Calculated properties

In1 Rh3 S2 Sn1 (R$\bar{3}$m, #166) / r2SCAN / reflectance at 450 nm: 41 % / reflectance at 550 nm: 46 % / reflectance at 633 nm: 56 % / reflectance at 650 nm: 57 %
Ag3 In3 Sc2 (Pmmm, #47) / r2SCAN / reflectance at 450 nm: 44 % / reflectance at 550 nm: 48 % / reflectance at 633 nm: 53 % / reflectance at 650 nm: 54 %
Mn1 Ru4 V5 (P4/mmm, #123) / r2SCAN / reflectance at 450 nm: 60 % / reflectance at 550 nm: 57 % / reflectance at 633 nm: 58 % / reflectance at 650 nm: 58 %
Cr1 Fe2 Zn1 (Cmm2, #35) / r2SCAN / reflectance at 450 nm: 55 % / reflectance at 550 nm: 59 % / reflectance at 633 nm: 59 % / reflectance at 650 nm: 60 %
Ga2 Ni1 Sc4 Zn1 (R$\bar{3}$m, #166) / r2SCAN / reflectance at 450 nm: 47 % / reflectance at 550 nm: 48 % / reflectance at 633 nm: 48 % / reflectance at 650 nm: 48 %
ErNiSn (Pnma) / r2SCAN / reflectance at 450 nm: 43 % / reflectance at 550 nm: 43 % / reflectance at 633 nm: 49 % / reflectance at 650 nm: 50 %
Pb1 Pd2 Tb2 (P4/mbm, #127) / r2SCAN / reflectance at 450 nm: 52 % / reflectance at 550 nm: 48 % / reflectance at 633 nm: 51 % / reflectance at 650 nm: 51 %
Ge2 Ni1 Ru1 (Pmc2$_{1}$, #26) / r2SCAN / reflectance at 450 nm: 46 % / reflectance at 550 nm: 48 % / reflectance at 633 nm: 50 % / reflectance at 650 nm: 50 %
Al5 Ba2 Zn3 (Ibam, #72) / r2SCAN / reflectance at 450 nm: 57 % / reflectance at 550 nm: 54 % / reflectance at 633 nm: 56 % / reflectance at 650 nm: 55 %
Au3 Bi2 Pd4 (C2/m, #12) / r2SCAN / reflectance at 450 nm: 49 % / reflectance at 550 nm: 56 % / reflectance at 633 nm: 59 % / reflectance at 650 nm: 59 %
Hf1 Ti5 (P$\bar{6}$2m, #189) / r2SCAN / reflectance at 450 nm: 58 % / reflectance at 550 nm: 60 % / reflectance at 633 nm: 61 % / reflectance at 650 nm: 61 %
Cu1 S1 Se1 Zn1 (R3m, #160) / r2SCAN / reflectance at 450 nm: 9 % / reflectance at 550 nm: 4 % / reflectance at 633 nm: 11 % / reflectance at 650 nm: 20 %